Simulation summary

TiV2Ru [F-43m], (110) surface, 4.2 Å film / DFT-r2SCAN / ⟨dNN⟩ 2.415 Å / geometric slab thickness excluding atomic radii 2.419 Å / shortest interatomic distance 2.351 Å